First-principles data

- AlGa₄InN₆ (Cm): PBE conventional cell volume 292.8 Å³, number of atoms in the cell 24, volume per atom 12.20 Å³